DFT results

formula	symmetry	method	result
LuCs2F5	C2/m	r²SCAN + SOC	valence-band spin-splitting energy 0.00 meV; valence-band linear Rashba/Dresselhaus spin-splitting coefficient 0.00 eV Å; spin-orbit-induced spin splitting in the conduction band 0.00 meV; k-linear conduction-band spin-splitting coefficient 0.00 eV Å
P2Te2O9	Cc	r²SCAN + SOC	valence-band spin-splitting energy 0.00 meV; spin-orbit-induced spin splitting in the conduction band 30 meV
Bi2YO4I	P4/mmm	r²SCAN + SOC	valence-band spin-splitting energy 0.00 meV; valence-band linear Rashba/Dresselhaus spin-splitting coefficient 0.00 eV Å; spin-orbit-induced spin splitting in the conduction band 0.00 meV; k-linear conduction-band spin-splitting coefficient 0.00 eV Å
C15H14F2O3S	P-1	r²SCAN + SOC	valence-band spin-splitting energy 0.00 meV; valence-band linear Rashba/Dresselhaus spin-splitting coefficient 0.00 eV Å; spin-orbit-induced spin splitting in the conduction band 0.00 meV; k-linear conduction-band spin-splitting coefficient 0.00 eV Å
Al4Sr3O9	P-1	r²SCAN + SOC	valence-band spin-splitting energy 0.00 meV; valence-band linear Rashba/Dresselhaus spin-splitting coefficient 0.00 eV Å; spin-orbit-induced spin splitting in the conduction band 0.00 meV; k-linear conduction-band spin-splitting coefficient 0.00 eV Å
AuRb3Cs2P2	P6_3/mmc	r²SCAN + SOC	valence-band spin-splitting energy 0.00 meV; valence-band linear Rashba/Dresselhaus spin-splitting coefficient 0.00 eV Å; spin-orbit-induced spin splitting in the conduction band 0.00 meV; k-linear conduction-band spin-splitting coefficient 0.00 eV Å
AgCeLiSe3	P2_1/m	r²SCAN + SOC	valence-band spin-splitting energy 0.00 meV; valence-band linear Rashba/Dresselhaus spin-splitting coefficient 0.00 eV Å; spin-orbit-induced spin splitting in the conduction band 0.00 meV; k-linear conduction-band spin-splitting coefficient 0.00 eV Å
RbCsSiO2S	C2/m	r²SCAN + SOC	valence-band spin-splitting energy 0.00 meV; valence-band linear Rashba/Dresselhaus spin-splitting coefficient 0.00 eV Å; spin-orbit-induced spin splitting in the conduction band 0.00 meV; k-linear conduction-band spin-splitting coefficient 0.00 eV Å
LiTl4I5	R-3m	r²SCAN + SOC	valence-band spin-splitting energy 0.00 meV; valence-band linear Rashba/Dresselhaus spin-splitting coefficient 0.00 eV Å; spin-orbit-induced spin splitting in the conduction band 0.00 meV; k-linear conduction-band spin-splitting coefficient 0.00 eV Å
MoY6O12	R-3	r²SCAN + SOC	valence-band spin-splitting energy 0.00 meV; valence-band linear Rashba/Dresselhaus spin-splitting coefficient 0.00 eV Å; spin-orbit-induced spin splitting in the conduction band 0.00 meV; k-linear conduction-band spin-splitting coefficient 0.00 eV Å
TaRbTeO6	Imma	r²SCAN + SOC	valence-band spin-splitting energy 0.00 meV; valence-band linear Rashba/Dresselhaus spin-splitting coefficient 0.00 eV Å; spin-orbit-induced spin splitting in the conduction band 0.00 meV; k-linear conduction-band spin-splitting coefficient 0.00 eV Å
monoclinic Na4P4O12·4H2O	P2_1/c	r²SCAN + SOC	valence-band spin-splitting energy 0.00 meV; valence-band linear Rashba/Dresselhaus spin-splitting coefficient 0.00 eV Å; spin-orbit-induced spin splitting in the conduction band 0.00 meV; k-linear conduction-band spin-splitting coefficient 0.00 eV Å